| Crystal | Symmetry | Functional | Result | measured |
|---|---|---|---|---|
| Al5Si | Cmmm, no. 65 | r2SCAN meta-GGA | electron phonon coupling lambda 0.63; three lowest branches share of lambda 26 %; superconducting temperature 4.3 K; superconducting temperature anisotropic 4.7 K; superconducting temperature by McMillan's formula 4.8 K; superconducting temperature by Allen and Dynes formula 4.9 K | - |
| Hf2Ni | I4/mcm, no. 140 | PBEsol+SOC | electron phonon coupling lambda 0.44; three lowest branches share of lambda 40 %; superconducting temperature 0.33 K; superconducting temperature anisotropic 0.27 K; superconducting temperature by McMillan's formula 0.40 K; superconducting temperature by Allen and Dynes formula 0.41 K | superconducting temperature = 0.87 K (C16) |
| Ti4C3N | R-3m, no. 166 | r2SCAN meta-GGA | electron phonon coupling lambda 0.25; three lowest branches share of lambda 18 %; superconducting temperature 0.00 K; superconducting temperature anisotropic 0.00 K; Sommerfeld coefficient with phonon enhancement 3.9 mJ/(K² mol of formula units); states of both spins at Fermi level 0.16 per eV per atom | - |
| Hf4AlAs | I422 | r2SCAN meta-GGA | electron phonon coupling lambda 0.23; three lowest branches share of lambda 24 %; superconducting temperature 0.00 K; superconducting temperature anisotropic 0.00 K; Sommerfeld coefficient with phonon enhancement 5.4 mJ/(K² mol of formula units); states of both spins at Fermi level 0.31 per eV per atom | - |
| C40 NbSi2 | P6422, no. 181 | r2SCAN meta-GGA | electron phonon coupling lambda 0.36; three lowest branches share of lambda 23 %; superconducting temperature 0.22 K; superconducting temperature anisotropic 0.24 K; superconducting temperature by McMillan's formula 0.25 K; superconducting temperature by Allen and Dynes formula 0.25 K | superconducting temperature = 0.13 K |
| Tm2Cu2In | P4/mbm, no. 127 | r2SCAN meta-GGA | electron phonon coupling lambda 0.56; three lowest branches share of lambda 23 %; superconducting temperature without 4f moments 1.3 K; superconducting temperature anisotropic without 4f moments 1.5 K; superconducting temperature by McMillan's formula without 4f moments 1.5 K; superconducting temperature by Allen and Dynes formula without 4f moments 1.5 K | - |
| IrAuSn2 | P-3m1 | r2SCAN meta-GGA | electron phonon coupling lambda 0.49; three lowest branches share of lambda 50 %; superconducting temperature 0.59 K; superconducting temperature anisotropic 0.63 K; superconducting temperature by McMillan's formula 0.68 K; superconducting temperature by Allen and Dynes formula 0.70 K | - |
| La2Cu2In | P4/mbm, no. 127 | r2SCAN meta-GGA | electron phonon coupling lambda 0.69; three lowest branches share of lambda 30 %; superconducting temperature 2.0 K; superconducting temperature anisotropic 2.1 K; superconducting temperature by McMillan's formula 2.3 K; superconducting temperature by Allen and Dynes formula 2.3 K | - |